compound; symmetry; functional; remark; magnetic moment per formula unit [μB]
AlCo; P6/mmm; DFT (r2SCAN); another spin order may be lower; 1.36
ReZnSbO7; P-3; r2SCAN+rVV10; -; 0.00
Ta2HgO6; P-31m; DFT (r2SCAN); -; 0.00
Rh2Fe3; C2/m; DFT (r2SCAN); -; 11.07